Calculated properties

When Pt4MgGa5 (space group Cm) is calculated with CHGNet 0.3.0 (machine-learned potential), the unit cell volume (Z = 2) is 344.1 Å³.

We ran PBEsol on Zn3BN3 (space group P4/mmm) and found that its conventional cell volume (7 atoms) is 72.01 Å³ and its volume per atom is 10.29 Å³.